## yttrium aluminum monoclinic [P2₁/c]
r²SCAN results
ν of the strongest IR band: 339 1/cm
intensity of the strongest infrared line: 1000 km/mol
sum of IR intensities: 11531 km/mol
wavenumber of the highest-lying longitudinal polar phonon: 916 1/cm

## Mg2Ru5GaB2 [Pmc21], 99Ru Mössbauer spectrum
r²SCAN results
⟨δ⟩ relative to Ru metal: -0.31 mm/s